Simulation summary

PET-OMat-S (machine-learned potential) predicts that ordered NbVRuAl0.75Ga0.25 [P-43m] has a cell volume (16 atoms) of 244.7 Å³ and a volume per atom of 15.30 Å³.